First-principles data

According to r²SCAN+rVV10, Cs2CuLiTe2 (space group No. 72) has a cell volume V of 779.0 Å³ and a number of formula units Z of 4. At the optB88-vdW level, BaNi2Si (space group Pmmn) shows a cell volume V (8 atoms) of 158.8 Å³ and a volume per atom of 19.85 Å³. According to SevenNet-l3i5 (machine-learned potential), CoFe (space group No. 166) has a cell volume V (hexagonal axes) of 66.24 Å³ and a number of atoms in the cell of 6. According to HSE06, Hf7Ni6 (space group R-3m) has a cell volume V (hexagonal axes) of 632.5 Å³ and a number of formula units Z of 3. At the SevenNet-l3i5 (machine-learned potential) level, AsIn4P2Sb (space group No. 25) shows a cell volume V of 237.0 Å³ and a number of formula units Z of 1. According to HSE06, NaSbSr (space group No. 194) has a cell volume V of 191.1 Å³ and a number of atoms in the cell of 6. At the PBEsol level, Ge2N4Sn (space group No. 11) shows a cell volume V (14 atoms) of 192.3 Å³. According to r2SCAN, MgCd3Hg2Se6 (space group P3m1) has a cell volume V (Z = 1) of 344.2 Å³. At the SevenNet-l3i5 (machine-learned potential) level, GeSiW (space group No. 107) shows a cell volume V of 86.98 Å³ and a number of atoms in the cell of 6. At the r2SCAN level, Rh9Si2Y3Zn3 (space group No. 189) shows a cell volume V of 265.9 Å³ and a number of atoms in the cell of 17. At the HSE06 level, GeKO5Ta (space group No. 15) shows a cell volume V of 441.0 Å³ and a number of atoms in the cell of 32. According to r2SCAN, Al3Cu3Zn5 (space group No. 160) has a cell volume V (hexagonal axes, Z = 3) of 451.1 Å³. At the PBE level, Fe2Si2Zr (space group No. 139) shows a cell volume V of 138.0 Å³, a number of atoms in the cell of 10 and a volume per atom of 13.80 Å³. According to revPBE, alpha-manganese(II,III) oxide has a cell volume V of 327.3 Å³, a number of formula units Z of 4 and a volume per atom of 11.69 Å³. According to r²SCAN+rVV10, Bi12FeRh3 (space group No. 148) has a cell volume V (hexagonal axes) of 1344 Å³ and a number of formula units Z of 3. According to r2SCAN, TaAu5 (space group P4/mmm) has a cell volume V of 104.9 Å³ and a number of atoms in the cell of 6. At the r²SCAN+rVV10 level, O13P4STi2 (space group No. 1) shows a cell volume V (Z = 2) of 536.4 Å³. According to HSEsol, Cu2GeSSe2 (space group No. 44) has a cell volume V (Z = 2) of 239.1 Å³. According to r2SCAN, In3MnS8Zn2 (space group No. 166) has a cell volume V (hexagonal axes) of 872.5 Å³, a number of formula units Z of 3 and a volume per atom of 20.77 Å³. According to PBEsol, CoRh2Se2Te2 (space group No. 74) has a cell volume V of 556.5 Å³ and a number of atoms in the cell of 28. At the PET-OMAD-S+D3(BJ) (machine-learned potential) level, Al2PAs (space group P3m1) shows a cell volume V of 84.26 Å³ and a number of atoms in the cell of 4. According to PET-OMat-S (machine-learned potential), LiBeP (space group P63/mmc) has a cell volume V (Z = 2) of 84.44 Å³. At the PET-OMat-S+D3(BJ) (machine-learned potential) level, cubic perovskite calcium hafnate (space group No. 221) shows a cell volume V (Z = 1) of 67.90 Å³. At the r²SCAN+U level, In3NpBr6 (space group P21/c) shows a cell volume V of 739.6 Å³ and a number of formula units Z of 2.